According to PBEsol, BaPdGa3 [I4mm] has a cell volume V of 212.7 Å³ and a number of atoms in the cell of 10.
According to r²SCAN, the lithium tantalum oxide Li7TaO6 [R3] has a volume of the conventional unit cell (hexagonal axes, Z = 3) of 383.9 Å³.
At the PBEsol level, the lutetium aluminum oxide LuAl3O6 [R3] shows a cell volume V (hexagonal axes, Z = 3) of 284.5 Å³.
According to PET-MAD-S 1.6+D3(BJ) (machine-learned potential), BTe [R-3m] has a volume of the conventional unit cell (hexagonal axes, 12 atoms) of 242.3 Å³.
At the r²SCAN level, CsPb2IF4 [P4/mmm] shows a conventional cell volume (8 atoms) of 192.3 Å³.
At the r²SCAN level, the barium calcium palladium silicide BaCaPd2Si2 [P4mm] shows a volume of the unit cell of 140.7 Å³ and a number of atoms in the cell of 6.
At the HSEsol level, Ba2HgO2Cl2 [C2/m] shows a volume of the unit cell of 335.7 Å³ and a number of atoms in the cell of 14.
According to HSE06, the Zr-Ag-Zn compound ZrAgZn2 [Fm-3m] has a cell volume of 270.3 Å³ and a number of atoms in the cell of 16.
At the r²SCAN level, the Ir-Ni-Cu-Al compound IrNi3Cu3Al [R3m] shows a cell volume (hexagonal axes, Z = 3) of 280.9 Å³ and a volume per atom of 11.71 Å³.
According to PET-OMat-S (machine-learned potential), Cr5AlSi4 [P4/mmm] has a volume of the unit cell (Z = 1) of 124.6 Å³.
At the PET-MAD-S 1.6 (machine-learned potential) level, Al5Ga3As4Sb4 [Pm] shows a cell volume V of 416.7 Å³, a number of formula units Z of 1 and a volume per atom of 26.04 Å³.
According to SevenNet-l3i5 (machine-learned potential), MnAl3N [P4/mmm] (remark: doubtful: it relaxed to a cell whose proportions differ from the given one's by over 8%) has a volume of the conventional unit cell (5 atoms) of 62.69 Å³.
At the PBEsol level, the potassium copper bismuth iodide K2CuBiI6 [Fm-3m] shows a volume of the unit cell of 1572 Å³, a number of atoms in the cell of 40 and a volume per atom of 39.31 Å³.
According to r2SCAN+U, Sr5Ca3Mn4Fe4O24 [Cm] has a unit cell volume of 880.8 Å³ and a number of formula units Z of 2.
At the r²SCAN level, In6AlP5As2 [R3m] shows a cell volume (hexagonal axes) of 1080 Å³ and a number of atoms in the cell of 42.
At the PBEsol level, platinum digermanide [Fm-3m] shows a unit cell volume (Z = 4) of 215.8 Å³ and a volume per atom of 17.99 Å³.
At the PBEsol level, the sodium lithium indium oxide Na2Li3InO4 [C2] shows a unit cell volume (20 atoms) of 247.1 Å³.
At the r²SCAN level, La3YS6 [P3m1] shows a cell volume V (Z = 1) of 260.6 Å³.
According to HSE06, the yttrium cobalt rhodium germanide Y2CoRh2Ge [C2/m] has a unit cell volume of 202.4 Å³ and a number of atoms in the cell of 12.
At the PBEsol level, the Mg-Rh compound MgRh3 [Imm2] shows a unit cell volume of 111.5 Å³ and a number of atoms in the cell of 8.
At the PBEsol level, WCrSi3C5 [P3m1] shows a unit cell volume of 109.4 Å³ and a number of formula units Z of 1.
At the WC level, AlGaSeSTe [Cc] shows a volume of the conventional unit cell of 531.3 Å³ and a number of atoms in the cell of 20.
At the r²SCAN level, WReRh [Ama2] shows a unit cell volume (Z = 4) of 176.9 Å³.
According to r²SCAN, LaCo2GeC [Cmcm] has a cell volume V of 295.2 Å³, a number of atoms in the cell of 20 and a volume per atom of 14.76 Å³.